Calculated properties

Calculations on AlSb(111)B (F-43m) grown on Sb2Te3(0001) (R-3m) with r2SCAN+rVV10 yield a work of separation of 0.422 J/m² and a shortest nearest-neighbor distance across the interface of 2.68 Å.
With HSE06 + spin-orbit coupling, we obtain for the rubidium gold antimonide Rb3Au3Sb2 in R-3m, rhombohedral a Seebeck tensor component Saa at 900 K without doping of -547 μV/K and a Sc (undoped, 900 K) of 403 μV/K.